## ScIr2Ga (Fm-3m)
r²SCAN results
length of lattice vector a: 6.214 Å
ρ_calc: 13.82 g/cm³
mean NN distance: 2.691 Å
shortest Ir nearest-neighbour distance: 2.691 Å
maximum distance from Ir to its first-shell neighbors: 2.691 Å

## 6H-BaCrO3
r2SCAN+U results
remark: has imaginary modes
lowest phonon frequency ω_min (imaginary shown as negative): -342 cm-1

## monoclinic Co2Rh2IrPt2 (C2/m)
r²SCAN results
ρλ figure of merit along the worst transport axis: 11.5 ×10⁻¹⁶ Ω m²
spin polarisation of the current: -23 %

## In2IrO6 (P42/mnm)
r²SCAN results
average vibrational frequency of the indium atoms: 164 cm-1
average vibrational frequency of the iridium atoms: 209 cm-1
average vibrational frequency of the oxygen atoms: 446 cm-1

## DyZn2 (Imma)
r²SCAN results
highest phonon frequency ω_max: 207 cm-1
average phonon frequency: 122 cm-1
Debye characteristic temperature from the first moment of the phonon spectrum: 233 K
largest phonon DOS gap: 0 cm-1
zero-point vibrational energy (ZPVE): 22.6 meV per atom
cv at 298 K: 0.247 J/(g K)

## Y4RhIn3 (P4/mmm)
r²SCAN results
mean Bader basin volume V_Bader of Y: 17.5 Å3
mean Bader basin volume V_Bader of Rh: 27.8 Å3
mean Bader basin volume V_Bader of In: 33.7 Å3

## orthorhombic TiIr (Cmmm), +1.5% biaxial (001) strain at constant perpendicular cell length
MACE-MPA-0 (machine-learned potential) results
lowest q = 0 optical phonon frequency ν_opt (minus sign if imaginary): 74.89 cm-1

## tetragonal BaMgSi (001) (P4/nmm)
PBEsol results
surface energy γ: 0.31 J/m²